DFT results

Crystal  Case  Method  Binding energy (positive if they attract) (Fermi level at the valence band's top) [eV]  Binding energy (positive if they attract) (Fermi level at mid-gap) [eV]  Binding energy (positive if they attract) (Fermi level at the conduction band's bottom) [eV]  Binding energy (positive if they attract) (between neutral defects) [eV]
gallium monoarsenide (GaAs)  indium at the gallium position neighboring magnesium at the gallium position (In_Ga–Mg_Ga)  DFT-HSE06  -0.01  -0.01  -0.01  -0.01